rMS-RPBEl predicts that a neutral Al-on-Sc antisite in tetragonal ScCoAl5 (space group P4/mmm) (periodic cell with 28 atoms) has a N(E) within ~0.4 eV of EF of 0.394 states/eV per atom. DFT (LDA) predicts that orthorhombic InGa4P2N2Sb (space group Imm2) has a N(E) within ~0.4 eV of EF of 0.175 states/eV per atom. MS-B86bl gives Sn at the Al position (site 2 of 2) in tetragonal VFe4Al3 (space group P4/mmm) (1 in every 12 substituted) a N(E) within ~0.4 eV of EF of 0.567 states/eV per atom and a highest spin magnetic moment among all atomic sites of 0.629 Bohr magnetons. r2SCAN+D3(BJ) gives Cl at the Se position (next to 3 Nb) in hexagonal NbMo3S4Se4 (space group P-6m2) (1 in every 16 substituted) a N(E) within ~0.4 eV of EF of 0.164 states/eV per atom. DFT-PBEsol predicts that rhombohedral Y2SnN (space group R-3m) has a N(E) within ~0.4 eV of EF of 0.300 states/eV per atom. DFT-r2SCAN gives the neutral H interstitial in tetragonal Ti3CuZn2 (space group P4/mmm) (periodic cell with 24 atoms) a N(E) within ~0.4 eV of EF of 0.988 states/eV per atom. DFT-PBEsol predicts that tetragonal Ca2Ag4Zn3Al (space group P-4m2) (remark: doubtful: it relaxed to a cell whose proportions differ from the given one's by over 8%) has a N(E) within ~0.4 eV of EF of 0.419 states/eV per atom. DFT-PBEsol predicts that Pt at the Pd position in monoclinic CaPdSi (space group P21/c) (1 in every 8 substituted) has a N(E) within ~0.4 eV of EF of 0.381 states/eV per atom. DFT-PBEsol gives W at the Ta position in tetragonal TaCo3 (space group I4/mmm) (1 in every 8 substituted) a N(E) within ~0.4 eV of EF of 1.206 states/eV per atom, an electron spin polarization in an energy window around EF of -25.05 %, a net spin magnetisation per cell of 15.22 Bohr magnetons and a highest spin magnetic moment among all atomic sites of 0.908 Bohr magnetons. DFT-r2SCAN gives Au substituting for Pd in potarite (PdHg) (space group P4/mmm) (25% Au) a N(E) within ~0.4 eV of EF of 0.330 states/eV per atom. DFT-HSE06 gives a neutral Al-on-Ca antisite in tetragonal Ca2Ag3Ga4Al (space group P-4m2) (periodic cell with 30 atoms) a N(E) within ~0.4 eV of EF of 0.339 states/eV per atom. DFT-r2SCAN gives Al at the Pt position in tetragonal RuPt (space group P4/nmm) (1 in every 16 substituted) a N(E) within ~0.4 eV of EF of 0.860 states/eV per atom.